formula; theory; VBM of HfS₃ relative to KF [eV]; CBM of HfS₃ relative to KF [eV]
P21/m HfS3(001) on Fm-3m KF(100); r2SCAN+rVV10 with HSE06 band edges; 1.33; -5.14